## orthorhombic V3CrMn in Cmcm
r2SCAN meta-GGA results
mass density: 6.89 g/cm³

## tetragonal MgCdSe2 in P-4m2
r²SCAN+rVV10 results
mass density: 4.51 g/cm³
formation energy ΔEcp relative to the most competing phases: 12 meV/atom
cohesive energy: 3.22 eV/atom

## iron-tantalum-cobalt glass (67 at.% Fe, 20 at.% Ta and 13 at.% Co)
r2SCAN meta-GGA results
remark: a learned potential made the glass; some cells are partly ordered
ρ: 10.4 g/cm³

## amorphous Fe65Zr15B11C9
r2SCAN meta-GGA results
remark: a learned potential made the glass
ρ: 7.12 g/cm³

## orthorhombic tin monotelluride in Pnma
optB86b-vdW results
mass density: 6.43 g/cm³
formation energy ΔEcp relative to the most competing phases: 27 meV/atom
expt.: SnTe (cubic, Fm-3m): density 6.45 g/cm³

## cubic CoNi6Zn in Fm-3m
DFT (PBEsol) results
mass density: 9.32 g/cm³
density of states at the Fermi energy: 1.11 per eV per atom

## Sn20.7Ga7.3In6.2Zn2.2O63.7 glass
r²SCAN+rVV10 results
remark: a learned potential made the glass
ρ: 6.441 g/cm³
Young's modulus of elasticity: 135.374 GPa
avg. CN of cations: 5.579
mean nearest-neighbour bond distance: 2.055 angstrom
formation energy per atom (E_form): -1.803 eV/atom

## monoclinic HgGeSe in C2/m
r²SCAN+rVV10 results
mass density: 7.26 g/cm³